First-principles data

## SrTiO3 [P21/m]
r2SCAN results
electron density-of-states effective mass: 6.4 mₑ
effective density of states in the conduction band at 300 K: 4e+20 cm^-3
energy offset of the second conduction band from the first: 0.11 eV
hole eff. mass: 2.6 mₑ
hole density-of-states effective mass: 5.7 mₑ
effective density of states in the valence band at 300 K: 3.4e+20 cm^-3

## CaTcO4Br [C2/m]
r2SCAN results
electron density-of-states effective mass: 4.8 mₑ
effective density of states in the conduction band at 300 K: 2.6e+20 cm^-3
energy offset of the second conduction band from the first: 0.02 eV
hole eff. mass: 10 mₑ
hole density-of-states effective mass: 9.9 mₑ
effective density of states in the valence band at 300 K: 7.9e+20 cm^-3

## triclinic Br3CsIn [P-1]
r²SCAN+rVV10 results
electron density-of-states effective mass: 1.9 mₑ
effective density of states in the conduction band at 300 K: 6.7e+19 cm^-3
energy offset of the second conduction band from the first: 1.15 eV
hole eff. mass: 2.3 mₑ
hole density-of-states effective mass: 4.8 mₑ
effective density of states in the valence band at 300 K: 2.7e+20 cm^-3

## K2NHS2O6 [C2/c]
r2SCAN results
electron density-of-states effective mass: 0.55 mₑ
effective density of states in the conduction band at 300 K: 1e+19 cm^-3
energy offset of the second conduction band from the first: 1.20 eV
hole eff. mass: 18 mₑ
hole density-of-states effective mass: 13 mₑ
effective density of states in the valence band at 300 K: 1.1e+21 cm^-3

## triclinic C8H7CoN3OS2 [P-1]
r²SCAN+rVV10 results
electron density-of-states effective mass: 20 mₑ
effective density of states in the conduction band at 300 K: 2.3e+21 cm^-3
energy separation to the next conduction band of the same spin: 0.00 eV
in-plane hole effective mass: 36 mₑ
hole density-of-states effective mass: 11 mₑ
effective density of states in the valence band at 300 K: 9.7e+20 cm^-3

## hexagonal O6Ru2Sr [P63/mcm]
r2SCAN results
electron density-of-states effective mass: 5.8 mₑ
effective density of states in the conduction band at 300 K: 3.5e+20 cm^-3
energy separation to the next conduction band of the same spin: 0.13 eV
hole eff. mass: 1.8 mₑ
hole density-of-states effective mass: 4.8 mₑ
effective density of states in the valence band at 300 K: 2.6e+20 cm^-3

## triclinic Cl2Re3S4Tl [P-1]
r²SCAN+rVV10 results
electron density-of-states effective mass: 4.2 mₑ
effective density of states in the conduction band at 300 K: 2.2e+20 cm^-3
energy offset of the second conduction band from the first: 0.15 eV
hole eff. mass: 5.1 mₑ
hole density-of-states effective mass: 6.1 mₑ
effective density of states in the valence band at 300 K: 3.8e+20 cm^-3

## α-magnesium hydride
r2SCAN results
electron density-of-states effective mass: 1.3 mₑ
effective density of states in the conduction band at 300 K: 3.7e+19 cm^-3
energy offset of the second conduction band from the first: 0.15 eV
hole eff. mass: 1.4 mₑ
hole density-of-states effective mass: 8.8 mₑ
effective density of states in the valence band at 300 K: 6.5e+20 cm^-3

## rhombohedral CsPaSb2 [R-3m]
r²SCAN+rVV10 results
electron density-of-states effective mass: 15 mₑ
effective density of states in the conduction band at 300 K: 1.4e+21 cm^-3
energy offset of the second conduction band from the first: 0.03 eV
hole eff. mass: 1.3 mₑ
hole density-of-states effective mass: 7.6 mₑ
effective density of states in the valence band at 300 K: 5.2e+20 cm^-3

## orthorhombic Al2Ca3N4 [Pnnm]
r2SCAN results
electron density-of-states effective mass: 0.42 mₑ
effective density of states in the conduction band at 300 K: 6.9e+18 cm^-3
energy offset of the second conduction band from the first: 0.17 eV
hole eff. mass: 1.2 mₑ
hole density-of-states effective mass: 2.9 mₑ
effective density of states in the valence band at 300 K: 1.2e+20 cm^-3

## rhombohedral Li6TeO6 (lithium orthotellurate) [R-3]
r2SCAN results
electron density-of-states effective mass: 0.60 mₑ
effective density of states in the conduction band at 300 K: 1.2e+19 cm^-3
energy offset of the second conduction band from the first: 2.74 eV
hole eff. mass: 5.4 mₑ
hole density-of-states effective mass: 19 mₑ
effective density of states in the valence band at 300 K: 2.1e+21 cm^-3

## orthorhombic FeO10Se4 [Pnc2]
r²SCAN+U results
electron density-of-states effective mass: 5.4 mₑ
effective density of states in the conduction band at 300 K: 3.2e+20 cm^-3
energy separation to the next conduction band of the same spin: 0.00 eV
hole eff. mass: 5.7 mₑ
hole density-of-states effective mass: 6.9 mₑ
effective density of states in the valence band at 300 K: 4.5e+20 cm^-3

## tetragonal H5K3Ni [P4/mbm]
r2SCAN results
electron density-of-states effective mass: 2.2 mₑ
effective density of states in the conduction band at 300 K: 8.1e+19 cm^-3
energy offset of the second conduction band from the first: 0.00 eV
hole eff. mass: 29 mₑ
hole density-of-states effective mass: 28 mₑ
effective density of states in the valence band at 300 K: 3.7e+21 cm^-3

## monoclinic BiCe2Cs3Te6 [C2/m]
r²SCAN+rVV10 results
electron density-of-states effective mass: 16 mₑ
effective density of states in the conduction band at 300 K: 1.6e+21 cm^-3
energy separation to the next conduction band of the same spin: 0.00 eV
hole density-of-states effective mass: 24 mₑ
effective density of states in the valence band at 300 K: 2.9e+21 cm^-3
spacing between the uppermost valence band and the next one of like spin: 0.01 eV

## orthorhombic S5Y2Zr [Pnma]
r2SCAN results
electron density-of-states effective mass: 0.89 mₑ
effective density of states in the conduction band at 300 K: 2.1e+19 cm^-3
energy offset of the second conduction band from the first: 0.28 eV
hole eff. mass: 0.73 mₑ
hole density-of-states effective mass: 0.69 mₑ
effective density of states in the valence band at 300 K: 1.4e+19 cm^-3

## monoclinic FeK2O6Pt2 [C2/m]
r²SCAN+U results
electron density-of-states effective mass: 3.4 mₑ
effective density of states in the conduction band at 300 K: 1.6e+20 cm^-3
energy separation to the next conduction band of the same spin: 0.06 eV
hole density-of-states effective mass: 23 mₑ
effective density of states in the valence band at 300 K: 2.7e+21 cm^-3
spacing between the uppermost valence band and the next one of like spin: 0.79 eV